- Sr3Al2Sb4 (C2/m, #12): r²SCAN+rVV10 dNN(Al–Sb) 2.64 Å, dNN(Sr–Sb) 3.26 Å
- CsPd2S3 (R-3m, #166): r²SCAN+SOC spin-orbit-induced spin splitting in the valence band 0.00 meV, coefficient α of the SOC-induced valence-band spin splitting 0.00 eV Å, energy separation of the spin-split conduction bands 0.00 meV, conduction band spin splitting parameter αc 0.00 eV Å